Calculated properties

r2SCAN+rVV10 predicts that Li2CuP (F-43m) has a cell volume V of 187.7 Å³ and a number of atoms in the cell of 16.
r²SCAN predicts that Pd8TaTi2Hf3 (P4/mmm, No. 123) has a unit cell volume of 232.5 Å³ and a number of formula units Z of 1.
PBEsol gives BiTlPt (F-43m, No. 216) a conventional cell volume (12 atoms) of 296.4 Å³.
r2SCAN+rVV10 predicts that YCd2AsO6 (R3) has a cell volume (hexagonal axes, 30 atoms) of 359.0 Å³.
PET-OMat-S (machine-learned potential) gives MnNbC (P-62m, No. 189) a conventional cell volume (Z = 3) of 95.53 Å³ and a volume per atom of 10.61 Å³.
HSE06 predicts that AgAlSi2As4 (I-4) has a unit cell volume of 356.5 Å³, a number of formula units Z of 2 and a volume per atom of 22.28 Å³.
HSE06 predicts that Pb3S2I2 (C2/m, No. 12) has a volume of the conventional unit cell (14 atoms) of 506.5 Å³.
PBE+D3(BJ) predicts that In8Te4Se3S (P3m1) has a volume of the conventional unit cell (16 atoms) of 509.4 Å³ and a volume per atom of 31.84 Å³.
PBEsol gives HfSr2SiO6 (Fm-3m, No. 225) a unit cell volume of 460.3 Å³, a number of atoms in the cell of 40 and a volume per atom of 11.51 Å³.
HSE06+D3 gives Rb2NO2Cl (Pmn2_1, No. 31) a volume of the unit cell of 304.6 Å³ and a number of formula units Z of 2.
WC predicts that WO3 (P4/nmm) has a conventional cell volume of 111.8 Å³, a number of formula units Z of 2 and a volume per atom of 13.98 Å³.
r²SCAN predicts that Al2YScO6 (I-42m, No. 121) has a volume of the conventional unit cell (Z = 2) of 193.7 Å³.
rVV10 gives HgTeCl (P-1, No. 2) a unit-cell volume (Z = 2) of 194.1 Å³.
PBEsol predicts that In4NP2As (R3m, No. 160) has a cell volume V (hexagonal axes) of 560.9 Å³ and a number of atoms in the cell of 24.
GFN1-xTB (tight binding) predicts that GeSi2 (Imm2, No. 44) has a unit-cell volume of 272.8 Å³ and a number of formula units Z of 4.
r²SCAN gives PtTe (P63/mmc) a unit-cell volume of 87.60 Å³ and a number of atoms in the cell of 4.